r2SCAN run on NaCuZrSe3 in Pnma, orthorhombic finished: volume of the unit cell = 541.0 Å³, number of formula units Z = 4
r2SCAN run on fergusonite YNbO4 in C2/c finished: volume of the unit cell = 295.4 Å³, number of formula units Z = 4
SevenNet-l3i5+D3(BJ) (machine-learned potential) run on KRbMg2Ag2Te4 in C222 finished: conventional cell volume = 603.1 Å³, number of formula units Z = 2
SevenNet-0+D3(BJ) (machine-learned potential) run on CsKNaLuF6 in I-4 finished: unit cell volume = 345.3 Å³, number of formula units Z = 2
r2SCAN+U run on Cu2MnCl6 in P21/c finished: conventional cell volume = 386.1 Å³, number of atoms in the cell = 18
r2SCAN run on YRhPdZn in F-43m, cubic finished: unit cell volume (16 atoms) = 271.4 Å³, volume per atom = 16.96 Å³
r2SCAN+rVV10 run on Pb3O2(CO3) in Pna21 finished: cell volume (Z = 8) = 1143 Å³, volume per atom = 15.88 Å³
HSE06 run on Hf2FeSi in Amm2, orthorhombic (remark: doubtful: the cells may be in different spin or electronic states, so their differences needn't come from the stated change) finished: unit cell volume (Z = 2) = 133.2 Å³, volume per atom = 16.65 Å³
PET-OMAD-S (machine-learned potential) run on MgTiN2 in Pmmn finished: unit cell volume = 94.52 Å³, number of atoms in the cell = 8, volume per atom = 11.81 Å³
PBEsol run on hexagonal cupric sulfide finished: cell volume = 195.8 Å³, number of atoms in the cell = 12
AM05 run on SnPtGe in F-43m, cubic finished: cell volume (12 atoms) = 245.4 Å³
r2SCAN+rVV10 run on Ca2HgN in Cmcm, orthorhombic finished: volume of the conventional unit cell (16 atoms) = 335.2 Å³
r2SCAN run on K3CuMo2O8 in C2, monoclinic finished: volume of the unit cell = 474.6 Å³, number of atoms in the cell = 28
PET-OMat-S (machine-learned potential) run on Hf2CuGe in P2_1/m, monoclinic finished: unit cell volume (Z = 2) = 143.0 Å³
PET-MAD-S 1.6 (machine-learned potential) run on Y3Zr3Sb5As in Cm, monoclinic finished: cell volume V = 629.2 Å³, number of formula units Z = 2
PBEsol run on Mg2Zn2S3Se in P3m1 finished: cell volume (8 atoms) = 173.6 Å³, volume per atom = 21.69 Å³